At the r2SCAN with HSE06 band edges level, gallium on the mercury site in AgHg₂GaS₄ [I4̄2m] (Δμ at the growth limit of lowest defect ΔH_f) shows a defect formation energy at mid-gap of -0.32 eV. According to r2SCAN, Ba2TiO4 [P21/c] has a shear modulus of 31.7 GPa, a Young's modulus E of 82.5 GPa, a transverse contraction ratio of 0.30, a ρ of 5.16 g/cc, a bulk modulus of 69.3 GPa and an A_U of 0.34. In experiments on it, the density is 5.3 g/cm³ (pycnometric). At the r2SCAN with spin–orbit coupling level, TbCoSi₃ [I4mm] (remark: The undoped crystal's own electrons and holes change the coefficient by 10 μV/K or more up to 10²¹ per cm³ at 300 K, up to 10²¹ at 600 K and up to 10²¹ at 900 K, and the second set's often at heavier doping and lower temperature too. Those values, of which some even have their sign reversed, hang on the overlap, and on giving electrons and holes the same relaxation time) shows a σ/τ (undoped, 300 K) of 330 ×10¹⁸ per Ω m s, a σ/τ (undoped, 600 K) of 340 ×10¹⁸ per Ω m s and a σ/τ (undoped, 900 K) of 340 ×10¹⁸ per Ω m s. At the HSE06 level, interstitial selenium in CdBeSe₂ [Pna2₁] shows a (2+/1+) charge transition level above the VBM of 0.36 eV, a (2+/1+) charge transition level below the CBM of 2.45 eV, a (1+/0) charge transition level above the VBM of 0.47 eV, a (1+/0) charge transition level below the CBM of 2.34 eV, a (0/2−) charge transition level above the VBM of 2.71 eV and a (0/2−) charge transition level below the CBM of 0.10 eV.